Computed values

With HSE06 under pressure (with r2SCAN's cells and pressures), we obtain for KNa2Au3As2 (space group R-3m) a HSE06 bandgap deformation potential dE_g/dlnV of 4.70 eV and a change in the lowest direct HSE06 energy gap per unit volumetric strain of 5.26 eV.